Calculated properties

[r2SCAN+rVV10] Pt3ReY2Si4 [P-4m2, no. 115]: unit cell volume = 169.7 Å³, number of atoms in the cell = 10, volume per atom = 16.97 Å³